| crystal | space group | functional | result |
|---|---|---|---|
| InAlN₂ | Pna2₁, no. 33 | PET-MAD-S 1.6 (machine-learned potential) | cell volume V 203.4 Å³; number of atoms in the cell 16 |
| Tl₂Mg₂USe₆ | C2/m, no. 12 | r²SCAN+rVV10 | cell volume (Z = 2) 610.1 Å³ |
| HfPtSi | F-43m, no. 216 | DFT-PBEsol | conventional cell volume 221.4 Å³; number of atoms in the cell 12 |
| AgAuP₂O₆ | Cm, no. 8 | DFT-PBE | conventional cell volume (Z = 4) 1108 Å³; volume per atom 27.71 Å³ |
| K₃Cr₄F₁₂ | R-3, no. 148 | HSE06+D3 | cell volume V (hexagonal axes, Z = 3) 815.7 Å³; volume per atom 14.31 Å³ |
| ScHf₃Ge₄ | Pm, no. 6 | DFT (r2SCAN) | unit cell volume 146.7 Å³; number of formula units Z 1 |
| SrAg₂Te₂ | P-3m1, no. 164 | r²SCAN+rVV10 | volume of the unit cell 144.2 Å³; number of atoms in the cell 5 |
| Ta₃W₅ | Cmmm, no. 65 | AM05 | cell volume (Z = 2) 257.7 Å³ |